DFT results

With r2SCAN+rVV10, we obtain for KPbLaBr$_6$ [No. 163] a V$_{zz}$ at the La nucleus of 1.64 ×10²¹ V/m², an EFG asymmetry parameter η at the La site of 0.00, an unsigned quadrupole coupling constant (QCC) of La of 8.15 MHz, a highest La NQR frequency of 1.75 MHz, a V$_{zz}$ at the Br nucleus of -9.62 ×10²¹ V/m² and an EFG asymmetry parameter η at the Br site of 0.80.
With r2SCAN+U, we obtain for BaLaNiO$_4$ [No. 107] a V$_{zz}$ at the Ba nucleus of 0.06 ×10²¹ V/m², an EFG asymmetry parameter η at the Ba site of 0.00, an unsigned quadrupole coupling constant (QCC) of Ba of 0.323 MHz, a highest Ba NQR frequency of 0.162 MHz, a V$_{zz}$ at the La nucleus of -8.99 ×10²¹ V/m² and an EFG asymmetry parameter η at the La site of 0.00.
Calculations on BaCu(PO$_4$)Cl [No. 19] with r2SCAN+U yield a mean atoms-in-molecules (AIM) basin volume for Ba of 23.6 Å³, a mean atoms-in-molecules (AIM) basin volume for Cu of 10.8 Å³, a mean atoms-in-molecules (AIM) basin volume for P of 2.8 Å³, a mean atoms-in-molecules (AIM) basin volume for O of 14.6 Å³ and a mean atoms-in-molecules (AIM) basin volume for Cl of 29.4 Å³.
Calculations on SrMgCl$_4$ [No. 13] with DFT-r2SCAN yield an E$_f$ of -2.5 eV atom⁻¹.
Calculations on Sc$_3$Nb [No. 25] with DFT-r2SCAN yield an incompressibility of 78 GPa.
With r2SCAN, with independent particles, we obtain for Y3HfN4 [Cmmm] a film extinction coefficient at 248 nm of 0.86 and an optical constant n of the film at a wavelength of 248 nm of 2.38.
With DFT-r2SCAN, we obtain for Sc$_2$AgSe [No. 63] a (ρλ)_max (worst transport axis) of 50.9 ×10⁻¹⁶ Ω m².
Calculations on hexagonal AcBr$_3$(11$\bar{2}$0) covered by tetragonal TaTe$_4$(100) with r2SCAN+rVV10 (remark: this method failed a lab check: work of separation) yield a separation work of 0.16 J/m^2.
Calculations on Y4NiZn [F-43m] with DFT-r2SCAN yield an interstitial electron count per f.u. of 0.37.
Calculations on EuOsO4 [P-1] with DFT-r2SCAN yield a Eu 5d contribution to N(E$_F$) in states per eV per Eu atom of 0.038, a Eu 4f contribution to N(E$_F$) in states per eV per Eu atom of 1.60, an Os 5d contribution to N(E$_F$) in states per eV per Os atom of 0.48 and an O 2p contribution to N(E$_F$) in states per eV per O atom of 0.15.
Calculations on AgPuSe$_2$ [No. 113] with r2SCAN+rVV10 yield an E$_f$ of -1.2 eV atom⁻¹.
With DFT-r2SCAN, we obtain for Y$_6$Mg$_5$Bi(011) surface [No. 71] (outermost layer Y, subsurface Bi) a work function of 3.0 eV.
With DFT-r2SCAN, we obtain for Y$_4$Rh$_3$Au [No. 123] (remark: metallic, and in good metals electrons carry most of the heat) a Pugh's ratio B/G of 3.11, a longitudinal speed of sound of 4.26 km s⁻¹, a transverse sound velocity of 2.02 km s⁻¹, a mean sound speed of 2.27 km s⁻¹, a Θ$_D$ of 246 K and a κ$_{min}$ of 0.61 W/m-K.
Calculations on TaNb$_3$Cr$_3$ [No. 183] with DFT-PBEsol yield an electronic density of states near the Fermi level (within about 0.4 eV) of 0.971 states/eV per atom and an enthalpy of mixing ΔH$_{mix}$ from the P6/mmm end members Ta$_4$Cr$_3$ and Nb$_4$Cr$_3$ of 2.563 meV/atom.
With DFT-r2SCAN, we obtain for RaLaFeO$_4$ [No. 107] a mean combined spin moment of each Fe atom and the polarization it induces of 4.74 Bohr magnetons.
With r2SCAN+rVV10, we obtain for amorphous In$_{0.65}$Hf$_{0.24}$Zr$_{0.11}$O$_{1.675}$ (remark: a learned potential made the glass) a constant-volume specific heat (harmonic approximation, 100 K) of 0.151 kJ/(kg K), a constant-volume specific heat (harmonic approximation, 150 K) of 0.220 kJ/(kg K), a constant-volume specific heat (harmonic approximation, 200 K) of 0.273 kJ/(kg K), a constant-volume specific heat (harmonic approximation, 250 K) of 0.311 kJ/(kg K), a constant-volume specific heat (harmonic approximation, 300 K) of 0.339 kJ/(kg K) and a constant-volume specific heat (harmonic approximation, 400 K) of 0.373 kJ/(kg K).
Calculations on MgWMoN4H2 [P3m1] with DFT-HSE06 yield a calculated electronic band gap of 1.4 eV.
With PBE0, we obtain for a pair made of an O vacancy and La-site Zr in A-La$_2$O$_3$ a trap level E$_t$ − E$_v$ (3+/2+) of 4.42 eV and a trap level E$_t$ − E$_v$ (2+/+) of 4.50 eV.
Calculations on Ni$_5$Ge$_3$ [No. 189] with DFT-r2SCAN yield a net spin moment of 0.0 μB per atom.
With DFT-r2SCAN, we obtain for LaNb(PO$_4$)$_2$(SO$_4$) [No. 9] a constant-volume specific heat capacity at 298 K of 0.536 kJ/(kg K).
Calculations on CsCd$_3$Br$_7$ [No. 12] with r2SCAN+rVV10 yield an E$_f$ of -1.2 eV atom⁻¹.
Calculations on ZnAlON [No. 29] (temperature: 300 K) with DFT-r2SCAN yield a lattice thermal conductivity κ$_L$ in the a direction of 20 W/m-K, a lattice thermal conductivity along [010] of 13 W/m-K and a κ$_L$ along c of 26 W/m-K.
With DFT-r2SCAN, we obtain for Mg$_4$Ag$_{15}$Al [No. 123] a mean atoms-in-molecules (AIM) basin volume for Mg of 6.2 Å³, a mean atoms-in-molecules (AIM) basin volume for Ag of 20.6 Å³ and a mean atoms-in-molecules (AIM) basin volume for Al of 12.2 Å³.
With DFT-r2SCAN, we obtain for LaYS$_3$ [No. 11] a stiffness matrix element C$_{44}$ of 43.9 GPa, a stiffness matrix element C$_{55}$ of 30.3 GPa, a stiffness matrix element C$_{66}$ of 34.5 GPa, a stiffness matrix element C$_{15}$ of -5.2 GPa, a stiffness matrix element C$_{25}$ of -4.1 GPa and a stiffness matrix element C$_{35}$ of -0.4 GPa.
Calculations on Cs$_2$Cu$_2$HfSe$_4$ [No. 3] (C222 ordering, 50% unlike pairs) with DFT-HSE06 yield a calculated electronic band gap of 2.4 eV.
Calculations on LaHf$_2$Ir$_2$ [No. 139] with DFT-r2SCAN yield a free-carrier plasma energy without interband screening of 3.67 eV, an unscreened plasma energy (minimum over polarisation directions) of 3.12 eV, a first (lowest) plasmon energy of 13.00 eV, a plasmonic FOM (−Re ε/Im ε) at 633 nm of 0.01, a percentage of solar radiation absorbed by an opaque slab of 46 % and a daylight transmission at 10 nm thickness of 28 %.
With r2SCAN shifted to the HSE06 gap, we obtain for rhombohedral perovskite LaGaO$_3$ a refractive index for 589 nm light polarised normal to the c axis of 2.12 and a refractive index at 589 nm for light polarized along c of 2.07.
Calculations on YOs [No. 194] with MACE-MPA-0 (machine-learned potential) (remark: without LO-TO splitting) yield a highest Γ-point phonon frequency of 210 cm⁻¹.
With DFT-r2SCAN, we obtain for MoRe2B6 [R-3m] an E$_f$ of -0.4 eV atom⁻¹.
Calculations on a neutral P vacancy in KP [No. 19] (under P-rich growth conditions, 4a site at x = 0.09, y = 0.58, z = 0.53) with r2SCAN+rVV10 yield a ΔE$_f$ without atomic relaxation of 1.97 eV and a change in net magnetic moment of 1 Bohr magnetons.
Calculations on Ag$_2$HgGeTeS$_3$ [No. 8] with r2SCAN+rVV10 and r2SCAN yield a stiffness matrix element C$_{44}$ of 20.2 GPa, a stiffness matrix element C$_{55}$ of 17.0 GPa, a stiffness matrix element C$_{66}$ of 8.0 GPa, a stiffness matrix element C$_{15}$ of 0.5 GPa, a stiffness matrix element C$_{25}$ of 2.3 GPa and a stiffness matrix element C$_{35}$ of 0.7 GPa.
With r2SCAN+rVV10, we obtain for FeOCl-type ZrNCl a Pugh's ratio B/G of 1.36, a longitudinal speed of sound of 4.72 km s⁻¹, a transverse sound velocity of 2.88 km s⁻¹, a mean sound speed of 3.18 km s⁻¹, a Θ$_D$ of 351 K and a κ$_{min}$ of 0.80 W/m-K.